Compound  Symmetry  System  Theory  Remark  Result
Ba1 Ge1 Pd2  R-3m  -  PBEsol  -  softest optical mode frequency at q = 0 (negative if unstable) 54.03 1/cm; phonon-limited basal-plane resistivity at 300 K 13.11 μΩ·cm; phonon-limited resistivity along the c axis at 300 K 169.3 μΩ·cm; total EPC strength λ 0.517; electron mean free path (EMFP) at 300 K 6.120 nm
substitutional Ge on the Al or In site at the In0.5Al0.5As/InP(001) heterointerface  -  1.43×10¹⁴ cm⁻²  r2SCAN  -  energy for Al-site substitution in the In0.5Al0.5As interior with respect to the main interfacial site 0.06 eV; energy for In-site substitution in the In0.5Al0.5As interior with respect to the main interfacial site 0.00 eV
Sr2Cu3GaGe4  P-4m2  -  r2SCAN  -  ε1 at 633 nm 3.9; Im(ε) at 633 nm 12
Ta6PtGa  Pm-3  -  r2SCAN  -  ωp 3.51 eV; Fermi velocity vF (rms) 2.69 ×10⁵ m/s; figure of merit ρ0λ 12.9 ×10⁻¹⁶ Ω m²
(110)-oriented zinc fluoroborate surface  C2/c  F-terminated, with B beneath, from the bulk band edges  r2SCAN+rVV10  -  surface electron affinity (EA) 3.6 eV
Ga2 In1 P2 Sb1  Cm  neutral vacancy on the P sublattice (next to 2 Ga and 2 In), supercell size: 36 atoms, reference: pure elements  r2SCAN+D3(BJ)  doubtful  formation energy 3.0 eV
Cu8 Ir1  I4/mmm  -  PBEsol  without LO-TO splitting  maximum zone-center phonon frequency (no LO-TO splitting) 246 1/cm
Cl7 Rb1 Sn2 Tl2  Imm2  -  r2SCAN+rVV10  -  formation energy per atom -1.4 eV atom⁻¹
carbon dioxide  R-3m  -  GW (G0W0@r2SCAN)  -  calculated bandgap 10.9 eV
Ca1 P2 Sr1 Zn1  Cmc21  -  r2SCAN  -  convex hull distance ΔE_hull 62 meV per atom; atomization energy per atom 3.53 eV atom⁻¹; mass per unit volume 3.46 g/cm^3
Ga1 La3 Ni8  R3m  -  r2SCAN  -  ωp 2.35 eV; Fermi velocity vF (rms) 2.33 ×10⁵ m/s; figure of merit ρ0λ 22.2 ×10⁻¹⁶ Ω m²; minimum plasma energy ħω_p 1.75 eV; maximum Drude plasma frequency 2.60 eV; ρλ product along the best axis 18.5 ×10⁻¹⁶ Ω m²
ordered In0.5Ga0.5As  P3m1  (10-10) biaxial strain, ε = +0.8%  OFR2  -  ΔE vs. the undeformed cell 0.758 meV per atom; mean in-plane normal stress in the tension-positive convention 0.947 GPa
ordered Mg0.25Zn0.75  P63/mmc  -  r2SCAN  -  Zn-3d N(EF) per eV per Zn atom 0.006
C1 Nb4 Zn2  Fd-3m  -  r2SCAN  -  ε1 at 633 nm -1.0; Im(ε) at 633 nm 27
Al1 O1 Zr6  R-3  -  r2SCAN  -  formation energy per atom -0.8 eV atom⁻¹
Ga1 Mn1 Pt1  P-62m  -  r2SCAN  -  formation energy per atom -0.6 eV atom⁻¹
rhombohedral caesium germanium chloride  -  -  optB86b-vdW  -  calculated minimum direct band gap 1.60 eV
Mg1 Sc1 Zr4  Cmmm  -  PET-MAD-S 1.6 (machine-learned potential)  -  softest optical mode frequency at q = 0 (negative if unstable) 77.98 1/cm
Ga2 In7  P-31m  -  r2SCAN  -  worst-axis ρ0λ 9.62 ×10⁻¹⁶ Ω m²
S3 Sr2 Zn1  Pnma  electron carriers  HSE06 + spin-orbit coupling  -  highest power factor normalised by the relaxation time at 300 K 3.3 ×10¹⁰ W/(m K² s); highest power factor normalised by the relaxation time at 600 K 9.9 ×10¹⁰ W/(m K² s); highest power factor normalised by the relaxation time at 900 K 19 ×10¹⁰ W/(m K² s)
Hf3Si  Pm-3m  on the lattice of Ti3Si  HSE06  -  DOS near EF (about ±0.2 eV) 0.665 states/eV per atom; mean magnitude of the group velocity on the Fermi surface 4.589 10⁵ m/s
TiMoSSe3  P3m1  -0.8% biaxial strain in the (0001) plane  HISS  doubtful  calculated minimum direct energy gap 1.273 eV
Br1 Cl3 Cs1 O1 V1  P1  (100) biaxial strain, ε = -1%  HSE06  -  calculated bandgap 2.2 eV
Al3 In2 Pd1 Y3  P-62m  -  r2SCAN  -  reflectance at 450 nm 49 %; reflectance at 550 nm 53 %; reflectance at 633 nm 51 %; reflectance at 650 nm 51 %